We ran r2SCAN on SrLaKSSe$_2$ [Cmcm] and found that its volume of the unit cell is 1468 Å³ and its number of formula units Z is 4.
When GeSi$_2$As [P$\bar{3}$m1] is calculated with r2SCAN, the volume of the unit cell is 181.0 Å³ and the number of formula units Z is 2.
When wurtzite ZnSe [P63mc] is calculated with PBE, the cell volume V (4 atoms) is 94.01 Å³.
When HfMoO5 [P-1] is calculated with r2SCAN+rVV10, the volume of the unit cell is 839.3 Å³, the number of atoms in the cell is 70 and the volume per atom is 11.99 Å³.